Computed values

tetragonal Mg4Ga2N (space group I4_1/amd) by r²SCAN => C_abs/V of a small sphere in water (400–700 nm) 10 μm²/μm³, C_abs/V of a small sphere in water (700–1350 nm) 4.1 μm²/μm³
hexagonal Cu6BiSn (space group P-6m2) by GGA-PBEsol => density of states within about 0.2 eV of the Fermi energy 0.276 states/eV per atom
monoclinic Sc4CCl5 (space group C2/m) by r²SCAN => Sc 3d projected DOS at the Fermi level (states/eV per Sc atom) 0.88, C 2p projected DOS at the Fermi level (states/eV per C atom) 0.052, Cl 3p projected DOS at the Fermi level (states/eV per Cl atom) 0.046
SnNb4Se8 (space group C2/m) by r²SCAN+rVV10 => plasma frequency ωp 1.90 eV, Fermi velocity vF (rms) 2.60 ×10⁵ m/s, electrical resistivity times electron MFP 37.1 ×10⁻¹⁶ Ω m², minimum plasma frequency 0.72 eV, largest principal plasma frequency 2.74 eV, ρ × λ (best axis) 18.3 ×10⁻¹⁶ Ω m²
tetragonal SrMgB12 (space group P4/mmm) by r²SCAN => distance to the convex hull 65 meV per atom, cohesive energy (E_coh) 5.84 eV/atom, crystal density 2.82 g/cc
magnesium metasilicate post-perovskite by RPA@r²SCAN => ΔEf -2.90 eV/atom; vs measured: MgSiO3 (enstatite, Pbca): formation enthalpy -1546.8 kJ/mol (298 K)
F-43m CdTe(110)/Fm-3m CaF2(110), coincidence cell 2 by r²SCAN+rVV10 => ideal work of separation (W_sep) 0.247 J m⁻², shortest nearest-neighbor distance across the interface 2.23 angstrom, interfacial dipole 0.826 eV
monoclinic Hf2SnSSe5 (space group Cm), sheet, number of layers: 1 by r²SCAN+D3(BJ) => energy of cleavage 0.30 J m⁻²